r²SCAN gives La2PdPtZn [No. 11] a wavelength of the reflectance dip of 480 nm and a minimum reflectance of the dip of 42 %.
r²SCAN+rVV10 predicts that the interface between Cr (110) and YVO4 (100) has an interface distance d_int of 1.22 Å.
r²SCAN gives LaZnInS3 [No. 62] a La 5d orbital occupancy per atom of 1.7, a La 4f orbital occupancy per atom of 0.2, a mean energy of the filled lanthanum 4f states measured from the valence band edge of -2.03 eV, a Zn 3d orbital occupancy per atom of 10, a mean energy of the filled zinc 3d states measured from the valence band edge of -7.09 eV and an In 5s orbital occupancy per atom of 1.9.
r²SCAN gives Ca3Al2Si3O12 [Ia-3d] a Ca-projected mean phonon frequency of 254 cm-1, an Al-projected mean phonon frequency of 401 cm-1, a Si-projected mean phonon frequency of 584 cm-1 and an O-projected mean phonon frequency of 518 cm-1.